Simulation summary

1. NiAs-type MgS [P6_3/mmc, no. 194]: DFT-PBEsol cell volume (4 atoms) 69.80 Å³
2. C8H6N2O2S4 [P-1]: r2SCAN+D3(BJ) unit-cell volume (Z = 1) 268.5 Å³
3. Zn5HgS4Se2 [P3m1]: SevenNet-0 (machine-learned potential) unit cell volume 269.0 Å³, number of atoms in the cell 12, volume per atom 22.42 Å³
4. ordered InP0.5As0.5 [P4/mmm, no. 123]: GFN1-xTB (tight binding) conventional cell volume (4 atoms) 78.20 Å³
5. In4PAsSb2 [R3m]: DFT-PBE unit-cell volume (hexagonal axes, 24 atoms) 772.2 Å³
6. RuNi4Al5 [P4/mmm]: DFT (r2SCAN) volume of the conventional unit cell 120.8 Å³, number of atoms in the cell 10
7. C15 LaRu2: rev-vdW-DF2 unit cell volume 449.8 Å³, number of formula units Z 8
8. HfSc2Cu [P4/mmm, no. 123]: DFT-PBEsol volume of the conventional unit cell (Z = 1) 77.36 Å³
9. Na2CoS2 [Ibam, no. 72]: DFT (r2SCAN) unit-cell volume 404.4 Å³, number of atoms in the cell 20
10. Cd2HgSSe2 [I-4m2, no. 119]: Stillinger-Weber (force field) unit cell volume 322.3 Å³, number of formula units Z 2, volume per atom 26.86 Å³
11. CaCoAuGe2 [F222]: HSE12s (remark: doubtful) cell volume V 384.5 Å³, number of atoms in the cell 20, volume per atom 19.23 Å³
12. Sr2AgP [Cmcm, no. 63]: r2SCAN+rVV10 unit-cell volume (16 atoms) 510.1 Å³
13. ScRh3B [Pm-3m, no. 221]: DFT (r2SCAN) unit cell volume 68.55 Å³, number of formula units Z 1, volume per atom 13.71 Å³
14. stillwellite-type LaSiBO5 [P3_121, no. 152]: DFT (r2SCAN) volume of the unit cell 275.3 Å³, number of formula units Z 3
15. CoPtZn2 [Fm-3m, no. 225]: DFT (r2SCAN) unit-cell volume 212.5 Å³, number of atoms in the cell 16, volume per atom 13.28 Å³
16. CsMgCuC4 [I-4m2, no. 119]: DFT (r2SCAN) cell volume V (14 atoms) 292.6 Å³
17. Ni4PtCu [Cmmm, no. 65]: DFT (r2SCAN) cell volume (12 atoms) 139.0 Å³
18. TiGeO4 [P21/c]: DFT-PBEsol unit-cell volume (12 atoms) 118.9 Å³
19. Mo2O3S3 [C2/m, no. 12]: CHGNet 0.3.0 (machine-learned potential) (remark: doubtful: it relaxed to a cell whose proportions differ from the given one's by over 8%) unit cell volume (16 atoms) 331.3 Å³
20. Bi2O2S [I4/mmm, no. 139]: SevenNet-0 (machine-learned potential) cell volume V 181.1 Å³, number of formula units Z 2
21. BaLaZn2Ge2 [P-6m2]: MACE-MPA-0 (machine-learned potential) volume of the unit cell 154.4 Å³, number of formula units Z 1
22. Ti5Fe7 [P-3m1, no. 164]: DFT (r2SCAN) cell volume V (12 atoms) 163.7 Å³
23. Hf2N2S [P-3m1, no. 164]: PET-OMAD-S+D3(BJ) (machine-learned potential) volume of the conventional unit cell 68.00 Å³, number of atoms in the cell 5, volume per atom 13.60 Å³
24. CsIrS2 [R-3m]: SevenNet-l3i5 (machine-learned potential) unit cell volume (hexagonal axes) 277.7 Å³, number of formula units Z 3
25. Lu2(CN2)3 [C2/m]: DFT (r2SCAN) cell volume V 336.6 Å³, number of atoms in the cell 22
26. MnNi2CuN [P4/mmm, no. 123]: MACE-MPA-0 (machine-learned potential) (remark: not the ground state) volume of the unit cell (Z = 1) 54.47 Å³, volume per atom 10.89 Å³
27. SrYO2I [I4mm, no. 107]: hybrid DFT (HSE06) volume of the conventional unit cell (Z = 2) 228.4 Å³
28. Zr4C3O [Cmmm]: DFT (r2SCAN) unit cell volume (16 atoms) 205.3 Å³
29. ScAgSe2 [P3m1]: hybrid DFT (HSE06) volume of the conventional unit cell 95.91 Å³, number of formula units Z 1
30. Cd2Hg4STe5 [P3m1, no. 156]: PET-OMAD-S (machine-learned potential) cell volume (12 atoms) 394.8 Å³
31. Co4Zn3Sn [I4/mmm, no. 139]: SCAN+rVV10 unit cell volume (16 atoms) 191.5 Å³
32. HgPoCl [C2/m, no. 12]: r2SCAN+rVV10 volume of the unit cell 393.1 Å³, number of formula units Z 4